First-principles data

r2SCAN+rVV10 run on Sr2MgAg3Bi4 (space group P-4m2) finished: nearest-neighbour Ag–Bi distance = 2.75 Å, nearest-neighbour Mg–Bi distance = 2.95 Å, nearest-neighbour Sr–Ag distance = 3.63 Å